Simulation summary

Task: estimate the r2SCAN meta-GGA result for SrPd(PO₄)₂ in C2/c (T = 600 K).
Answer: lattice thermal conductivity (κ_l) along [100] 1.4 W m-1 K-1, lattice thermal conductivity along the b axis 2.5 W m-1 K-1 and κ_ph ∥ c 1.7 W m-1 K-1

Q: What does r2SCAN+D3(BJ) give for TaSeS in P3̄m1 (fixed ZrSeS cell)?
A: The ⟨d_NN⟩ is 2.583 angstrom and the Ta-site bond length averaged over the 6 nearest neighbours is 2.594 angstrom.

Task: estimate the HSE06 hybrid DFT result for N-diniobium pentoxide.
Answer: enthalpy of formation -2.75 eV atom⁻¹
Experiment gives Nb2O5 (phase not stated) a formation enthalpy of -455.2 kcal/mol (298 K, combustion calorimetry).

Task: estimate the r2SCAN meta-GGA result for NiGa in P6/mmm.
Answer: interband part of Im ε(ω) at a photon energy of 0.5 eV 19, interband part of Im ε(ω) at a photon energy of 0.75 eV 18, interband part of Im ε(ω) at a photon energy of 1 eV 26, interband part of Im ε(ω) at a photon energy of 1.25 eV 31, interband part of Im ε(ω) at a photon energy of 1.5 eV 32 and interband part of Im ε(ω) at a photon energy of 2 eV 18

Q: What does r2SCAN shifted to the HSE06 gap give for CsAgAc₂F₈ in P2/m?
A: The n_∞ is 1.53, the high-frequency relative permittivity is 2.35, the RI at 589 nm is 1.54, the birefringence in the long-wavelength limit is 0.008, the refractive-index anisotropy at 589 nm is 0.008 and the ν_d is 81.

Q: What does r2SCAN+rVV10 give for Cs₂SrCd₂S₄ in C2/m?
A: The DOS effective mass m_d* of the conduction band is 0.32 m_e, the conduction-band effective DOS at room temperature is 4.4e+18 cm⁻³, the spacing of the two lowest CBs is 0.86 eV, the hole effective mass m_h* is 1.5 m_e, the density-of-states mass m_d* for holes is 2.8 m_e and the 300 K effective density of valence-band states N_V is 1.2e+20 cm⁻³.

Q: What does r2SCAN+rVV10 with HSE06 band edges give for Fm-3m Cu(100) on P2/c ScNbO4(110), fit 2 (remark: this method failed a lab check: a barrier's change between two metals on one substrate)?
A: The Φ_Bn is 1.14 eV and the Φ_Bp is 4.00 eV.

Task: estimate the r2SCAN meta-GGA result for the (100) facet of TiPt₈ in I4/mmm (film thickness 12.4 Å).
Answer: workfunction 5.27 eV

Task: estimate the HSE06 with spin–orbit coupling result for CB electrons in Ca₃AlAs₃ in Pnma.
Answer: Seebeck coefficient S at T = 900 K and doping concentration 1e+18 cm⁻³ -550 uV/K, Seebeck coefficient S at T = 900 K and doping concentration 1e+19 cm⁻³ -353 uV/K and Seebeck coefficient S at T = 900 K and doping concentration 1e+20 cm⁻³ -167 uV/K

Q: What does HSE06 hybrid DFT give for KTiI3 in P1?
A: The calculated direct band gap is 2.25 eV and the calculated band gap with SOC is 2.24 eV.

Task: estimate the r2SCAN meta-GGA result for Au3Ge in Imm2.
Answer: isotropic aggregate V_P 2.805 km s⁻¹, polycrystalline transverse sound velocity 1.064 km s⁻¹ and θ_D from the mean sound velocity 135.8 K

Task: estimate the r2SCAN meta-GGA result for La3RhC4 in C2/m.
Answer: average Bader charge of La 1.48 e, average Bader charge of Rh -0.58 e and average Bader charge of C -0.97 e

Q: What does r2SCAN+rVV10 give for P63/mmc TaS2(0001) on P42/mnm RuO2(101)?
A: The work of separation is 0.423 J m-2, the shortest interatomic distance across the interface is 2.63 angstrom and the CPD is 0.787 eV.

Task: estimate the HSE06 with spin–orbit coupling result for p-type conduction in NaAl(PO₄)F in C2/c.
Answer: Seebeck coefficient S at room temperature and doping concentration 1e+18 cm⁻³ 667 uV/K, Seebeck coefficient S at room temperature and doping concentration 1e+19 cm⁻³ 469 uV/K, Seebeck coefficient S at room temperature and doping concentration 1e+20 cm⁻³ 277 uV/K and Seebeck coefficient S at room temperature and doping concentration 1e+21 cm⁻³ 122 uV/K

Task: estimate the r2SCAN with spin–orbit coupling result for Ni₉Cu₂Ga in P4/mmm.
Answer: orbital moment per Cu atom (M ∥ c) 0.003 μ_B and orbital moment per Cu atom (M ∥ a) 0.003 μ_B

Q: What does r2SCAN meta-GGA give for La₂Pd₅Zn₄ in Fmmm?
A: The shear modulus is 35.8 GPa, the Young modulus is 96.3 GPa, the Poisson coefficient is 0.35, the density ρ is 8.52 g/cm³, the modulus of hydrostatic compression is 103 GPa and the A^U is 0.25.

Q: What does CHGNet 0.3.0 (machine-learned potential) give for Ca2Co3Au in R-3m (+1% biaxial strain in the (10-10) plane)?
A: The energy relative to the unstrained structure is 1.389 meV atom⁻¹ and the ⟨σ_∥⟩ (tension positive) is 1.228 GPa.

Q: What does r2SCAN meta-GGA give for YCu₂Al in R3̄m?
A: The C_abs/V of a small sphere in water (400–700 nm) is 28 μm²/μm³ and the C_abs/V of a small sphere in water (700–1350 nm) is 5.3 μm²/μm³.

Task: estimate the r2SCAN meta-GGA result for MgPd₃Ag in C2/c.
Answer: CIELAB lightness L* 80, a* coordinate in CIELAB color space 1, b* (CIELAB color) 4 and C* value in CIELAB color space 4

Task: estimate the GGA-PBEsol result for Fe₂CoPd₂Ni in P4mm.
Answer: polycrystalline transverse sound velocity 3.066 km s⁻¹ and θ_D from the mean sound velocity 442.1 K

Q: What does r2SCAN+U give for Li₄Y₃VO₈ in C2?
A: The total magnetic moment per atom is 0.00 μB per atom.

Task: estimate the r2SCAN meta-GGA result for TaWSi in Pnma.
Answer: real part of the relative permittivity at 633 nm 2.4 and imaginary dielectric function ε_2(633 nm) 21

Task: estimate the r2SCAN meta-GGA result for Hf₃SiO₈ in I4̄2m.
Answer: density ρ 9.065 g/cm³, ⟨d_NN⟩ 1.879 angstrom, a-axis lattice constant 4.934 angstrom, cell parameter along the c axis 10.41 angstrom and mean interatomic distance between hafnium and its 4 nearest neighbouring atoms 2.058 angstrom

Task: estimate the r2SCAN+rVV10 result for K₂ZnI₂Br₂ in Ama2.
Answer: mean Bader basin volume V_Bader of K 22.6 Å3, mean Bader basin volume V_Bader of Zn 14.3 Å3, mean Bader basin volume V_Bader of I 52.4 Å3 and mean Bader basin volume V_Bader of Br 40.0 Å3